Crystal  Symmetry  Theory  Result
ordered CuIn0.5Ga0.5S2  I-4, no. 82  r²SCAN  elastic tensor component C11 104 GPa; elastic tensor component C12 64.9 GPa; elastic tensor component C13 67.0 GPa; elastic tensor component C33 107 GPa; elastic tensor component C44 45.1 GPa; elastic tensor component C66 44.5 GPa
Pt2BaGeSb  P21/m, no. 11  r²SCAN  elastic tensor component C11 150 GPa; elastic tensor component C13 66.2 GPa; elastic tensor component C23 67.9 GPa; elastic tensor component C33 127 GPa
HoHO  F-43m, no. 216  r²SCAN  elastic tensor component C11 264 GPa; elastic tensor component C12 82.1 GPa; elastic tensor component C44 80.7 GPa
CaCo(SO4)2  C2/m  r²SCAN+U  elastic tensor component C46 -10.9 GPa
MnN2O2  P21/m, no. 11  r²SCAN+rVV10  elastic tensor component C46 0.8 GPa
Ti2VAg  P4/mmm  r²SCAN  elastic tensor component C11 172 GPa; elastic tensor component C12 64.1 GPa; elastic tensor component C13 105 GPa; elastic tensor component C33 131 GPa; elastic tensor component C44 52.4 GPa; elastic tensor component C66 31.6 GPa
AuPtBa2  P21/m, no. 11  r²SCAN  elastic tensor component C46 -1.8 GPa
ordered Mg0.25Zn0.75CO3  R-3, no. 148  r²SCAN  elastic tensor component C15 2.3 GPa